Calculated properties

AgGa₅In in P4/mmm
functional: PBEsol
unit cell volume (7 atoms): 136.9 Å³

LiBr in F-43m
functional: r2SCAN+rVV10
unit cell volume (8 atoms): 195.6 Å³

HfMg₃Sc₄ in P4/mmm
functional: PBEsol
unit cell volume: 181.5 Å³
number of atoms in the cell: 8

LiMn2Si2Te6 in P-31c
functional: r²SCAN
unit cell volume (22 atoms): 595.8 Å³

Ge₂Si in P3̄m1
functional: r²SCAN
unit cell volume (6 atoms): 130.9 Å³

ScMnCoP2 in I-4m2
functional: r²SCAN
unit cell volume (10 atoms): 127.9 Å³
volume per atom: 12.79 Å³

Cd₃Hg₆S₂Te₈Zn in Cm
functional: r²SCAN
unit cell volume (40 atoms): 1306 Å³

GeSi₂Zr in I4/mmm
functional: LDA
unit cell volume: 128.8 Å³
number of formula units Z: 2

Cd₄S₅Sn in I4/mmm
functional: LDA
unit cell volume (Z = 2): 398.2 Å³

Br₂I₂PbRb₂ in I4/mmm
functional: vdW-DF3-opt2
unit cell volume: 620.6 Å³
number of formula units Z: 2

ReRhCoSi in F-43m
functional: OFR2
unit cell volume (16 atoms): 206.0 Å³

AgAl₇La₂ in P4mm
functional: HSE06
unit cell volume (Z = 1): 211.1 Å³

TiWCo4Ag2 in P-4m2
functional: PBEsol
unit cell volume: 102.0 Å³
number of atoms in the cell: 8

CaPd₂Zn₄ in P4₂/mnm
functional: r²SCAN
unit cell volume: 235.2 Å³
number of formula units Z: 2
volume per atom: 16.80 Å³

MgP₂Sr₂ in Cmc2₁
functional: r²SCAN
unit cell volume (20 atoms): 538.0 Å³

Ac₃AlO₆ in Cmc2₁
functional: HSE06
unit cell volume: 680.0 Å³
number of atoms in the cell: 40

CrCsFeO₄ in P31c
functional: PBE
unit cell volume: 263.6 Å³
number of atoms in the cell: 14

cubic germanium monotelluride in Fm3̄m
functional: r2SCAN+rVV10
unit cell volume: 211.0 Å³
number of formula units Z: 4

Al₂As₅GaIn₂ in R3m
functional: MACE-MPA-0 (machine-learned potential)
unit cell volume (hexagonal axes): 773.8 Å³
number of formula units Z: 3

CdCl₂FK in P2₁/m
functional: PBEsol
unit cell volume: 249.6 Å³
number of atoms in the cell: 10

AgInMg₁₄ in P3m1
functional: r²SCAN
unit cell volume: 345.9 Å³
number of atoms in the cell: 16
volume per atom: 21.62 Å³

TiPtCo2 in P21/m
functional: PET-OMat-S (machine-learned potential)
unit cell volume: 104.5 Å³
number of atoms in the cell: 8
volume per atom: 13.06 Å³

phosphorus in P3̄m1
functional: r2SCAN+D3(BJ)
remark: doubtful: it relaxed to a cell whose proportions differ from the given one's by over 8%
unit cell volume: 42.15 Å³
number of atoms in the cell: 2

In3Ga3Sb2P4 in Cm
functional: HSE06
unit cell volume (Z = 2): 613.4 Å³
volume per atom: 25.56 Å³